DFT results

compound & space group & theory & result \\
\hline
ZrSi$_{2}$ (010) (Cmcm)/Rb$_{2}$PbCl$_{6}$ (100) (Fm$\bar{3}$m) & - & r2SCAN+rVV10 & shortest nearest-neighbor distance across the interface 2.42 angstrom \\
VCrP2 & Pmc21 & r2SCAN+SOC & V orbital magnetic moment (spin quantization axis along c) -0.019 Bohr magnetons; orbital magnetic moment of vanadium with spins along the a axis -0.014 Bohr magnetons \\